First-principles data

Zn4P6N12S (space group I-43m) by r2SCAN → unit cell volume 544.9 Å³, number of atoms in the cell 46, volume per atom 11.85 Å³
ZnInAsTe (space group R3m) by r2SCAN → unit cell volume (hexagonal axes) 343.1 Å³, number of atoms in the cell 12
Ba4ZnAg2Al (space group C2) by r2SCAN → unit cell volume (32 atoms) 1165 Å³, volume per atom 36.40 Å³
MoPd2 (space group Cmcm) by MACE-MPA-0 (machine-learned potential) → unit cell volume 185.1 Å³, number of atoms in the cell 12
rock-salt LaP (space group Fm-3m) by HSE06 → unit cell volume 221.8 Å³, number of formula units Z 4
IrB4 (space group R-3m) by HISS+SOC → unit cell volume (hexagonal axes) 123.1 Å³, number of atoms in the cell 15, volume per atom 8.208 Å³
HfZr7C2N6 (space group Pm) by r2SCAN → unit cell volume 196.2 Å³, number of formula units Z 1, volume per atom 12.26 Å³
VNi3Se4 (space group P-43m) by r2SCAN → unit cell volume 157.3 Å³, number of atoms in the cell 8, volume per atom 19.67 Å³
SiSn (space group Fm-3m) by PBEsol → unit cell volume 173.7 Å³, number of formula units Z 4
AlB2-type ScZn2 by r2SCAN → unit cell volume (3 atoms) 51.31 Å³
Cs3NbO2S2 (space group Imm2) by r2SCAN → unit cell volume (16 atoms) 567.2 Å³, volume per atom 35.45 Å³
NiCoIr2O6 (space group Pmn2_1) by r²SCAN+U → unit cell volume 815.2 Å³, number of atoms in the cell 80
RbSr2BiO5 (space group Immm) by SevenNet-l3i5 (machine-learned potential) → unit cell volume (18 atoms) 323.6 Å³, volume per atom 17.98 Å³
Mg2Pb3SSe4 (space group R3m) by r2SCAN → unit cell volume (hexagonal axes) 971.5 Å³, number of atoms in the cell 30, volume per atom 32.38 Å³
HgZn4Te5 (space group R3m) by r2SCAN → unit cell volume (hexagonal axes) 896.3 Å³, number of formula units Z 3, volume per atom 29.88 Å³
layered LiMoO2 (space group R-3m) by PBEsol → unit cell volume (hexagonal axes, Z = 3) 105.6 Å³, volume per atom 8.799 Å³
Hf4PdCu (space group P4/mmm) by PBEsol → unit cell volume 110.8 Å³, number of atoms in the cell 6
CsRbNaP (space group P6_3mc) by PBEsol → unit cell volume 281.3 Å³, number of formula units Z 2
TaWRu4Pt2 (space group I4/mmm) by LDA → unit cell volume 226.4 Å³, number of atoms in the cell 16
BiTaO4 (space group Cm) by r²SCAN-L → unit cell volume 184.0 Å³, number of formula units Z 2, volume per atom 15.33 Å³
copper by r2SCAN → unit cell volume (4 atoms) 45.92 Å³
bcc elemental silver by r2SCAN → unit cell volume (2 atoms) 34.88 Å³
Ag6BiPSe8 (space group F-43m) by PET-OMAD-S (machine-learned potential) → unit cell volume 1651 Å³, number of atoms in the cell 64
HfPt2CoSi4 (space group Pm) by PET-OMat-S (machine-learned potential) → unit cell volume 122.7 Å³, number of formula units Z 1, volume per atom 15.34 Å³